Computed values

Formula & Symmetry & System & Functional & Remark & Result \\
\hline
hexagonal Sb$_{2}$Te & - & dilute Sr solute & r2SCAN+rVV10 & it replaces Sb & heat of solution at saturation 0.52 eV; change of volume 8.1 Å³ per solute atom \\
LaRh$_{3}$Si$_{2}$ & Imma & dilute As solute & r2SCAN & it replaces Si & heat of solution at saturation 0.33 eV; change of volume 3.2 Å³ per solute atom \\
C49 Si$_{2}$Ti & Cmcm & dilute La solute & r2SCAN & it replaces Ti & heat of solution at saturation 3.86 eV; change of volume 24.4 Å³ per solute atom \\
FeSi-type CoSi & - & dilute As solute & r2SCAN & it replaces Si & heat of solution at saturation 1.05 eV; change of volume 3.1 Å³ per solute atom \\
FePd$_{2}$ & I4/mmm & dilute Sr solute & r2SCAN & it replaces Pd & heat of solution at saturation 2.74 eV; change of volume 15.8 Å³ per solute atom \\
Ge$_{2}$LaRh$_{2}$ & I4/mmm & dilute B on the Ge site & r2SCAN & - & heat of solution at saturation 0.42 eV; change of volume -6.5 Å³ per solute atom \\
In$_{3}$Rh$_{2}$Ti$_{3}$ & P$\bar{6}$2m & dilute Zn solute & r2SCAN & it replaces In & heat of solution at saturation 0.28 eV; change of volume -5.5 Å³ per solute atom \\
O$_{3}$RuSr & Pnma & dilute Te solute & r2SCAN & it replaces Ru & heat of solution at saturation 1.44 eV; change of volume 5.9 Å³ per solute atom \\
Pd7Se2 & P21/c & dilute Hf solute & r2SCAN & it replaces Se & heat of solution at saturation 1.39 eV; change of volume 5.0 Å³ per solute atom \\
B$_{2}$Mo$_{2}$Ru & Pnnm & dilute La solute & r2SCAN & it replaces Mo & heat of solution at saturation 4.37 eV; change of volume 12.9 Å³ per solute atom \\
C$_{2}$SiV$_{5}$ & I4/mcm & dilute Co solute & r2SCAN & it replaces Si & heat of solution at saturation 1.04 eV; change of volume -1.3 Å³ per solute atom \\
Au$_{3}$BaGe & P4/nmm & dilute V solute & r2SCAN & it replaces Au & heat of solution at saturation 1.02 eV; change of volume 1.5 Å³ per solute atom; solute moment 2.5 μB \\
B2 AlCo & - & dilute Ge solute & r2SCAN & it replaces Al & heat of solution at saturation 0.19 eV; change of volume 0.5 Å³ per solute atom \\
B2 FeCo & Pm-3m & dilute Rh solute & r2SCAN & it replaces Co & heat of solution at saturation 0.22 eV; change of volume 4.8 Å³ per solute atom; solute moment 1.0 μB \\
Si$_{2}$Y & P6/mmm & dilute Nb solute & r2SCAN & it replaces Si & heat of solution at saturation 2.22 eV; change of volume 11.7 Å³ per solute atom; strongest binding with a neighbouring vacancy -0.01 eV \\
Ni$_{2}$P$_{2}$Sr & I4/mmm & dilute Ba solute & r2SCAN & it replaces Sr & heat of solution at saturation 0.24 eV; change of volume 6.2 Å³ per solute atom \\
Sb8Te9 & R-3m & dilute Al solute & r2SCAN+rVV10 & it replaces Sb & heat of solution at saturation 0.36 eV; change of volume -9.8 Å³ per solute atom \\
Td-IrTaTe$_{4}$ & - & dilute Cu solute & r2SCAN+rVV10 & it replaces Ir & heat of solution at saturation 1.03 eV; change of volume -0.8 Å³ per solute atom \\
Ge$_{2}$Rh$_{2}$Th & I4/mmm & dilute B on the Ge site & r2SCAN & - & heat of solution at saturation 0.71 eV; change of volume -7.1 Å³ per solute atom \\